Computed values

1. orpiment (As2S3): r2SCAN+rVV10 cell volume V (20 atoms) 472.2 Å³
2. HfZr5P6 (space group C2/m): DFT-r2SCAN volume of the unit cell (Z = 2) 441.6 Å³
3. TiTa2IrCo8 (space group Cm): PET-OMat-S (machine-learned potential) cell volume V 293.9 Å³, number of formula units Z 2
4. Sc3Ni2Al (space group P4/mmm): DFT-r2SCAN unit cell volume (Z = 1) 101.5 Å³, volume per atom 16.91 Å³
5. KTeS3 (space group P-1): DFT-r2SCAN volume of the conventional unit cell (10 atoms) 299.3 Å³
6. CrSbSe (space group P213): DFT-r2SCAN volume of the unit cell (12 atoms) 262.5 Å³
7. CdIn2GeSbAs3 (space group Cm): DFT-r2SCAN unit-cell volume (16 atoms) 454.7 Å³
8. WMnO4 (space group Cmmm): PET-OMat-S (machine-learned potential) (remark: doubtful: it relaxed to a cell whose proportions differ from the given one's by over 8%) unit cell volume 136.8 Å³, number of formula units Z 2
9. Rh3PdIn4 (space group I4/mmm): DFT-r2SCAN unit cell volume (Z = 2) 267.0 Å³, volume per atom 16.69 Å³
10. TaNbPd4 (space group Cmmm): DFT-PBEsol (remark: doubtful: it relaxed to a cell whose proportions differ from the given one's by over 8%) volume of the conventional unit cell 186.6 Å³, number of formula units Z 2, volume per atom 15.55 Å³
11. MnAlSi (space group P4/nmm): DFT-PBEsol volume of the conventional unit cell 81.92 Å³, number of formula units Z 2, volume per atom 13.65 Å³
12. Hg4SiGe3 (space group Pmm2): DFT-r2SCAN volume of the unit cell 216.9 Å³, number of atoms in the cell 8
13. Ta2NiAs (space group P21/m): DFT-PBEsol volume of the conventional unit cell 119.7 Å³, number of atoms in the cell 8, volume per atom 14.96 Å³
14. Fe4(C2O4)(PO4)2·2H2O (space group P21/c): r2SCAN+U+rVV10 unit cell volume (52 atoms) 533.0 Å³
15. CdPb2HgSTe3 (space group Pm): DFT-PBEsol unit cell volume (8 atoms) 282.3 Å³
16. tetragonal KMnF3 (space group I4/mcm): PET-OMat-S+D3(BJ) (machine-learned potential) (remark: not the ground state) conventional cell volume 300.9 Å³, number of formula units Z 4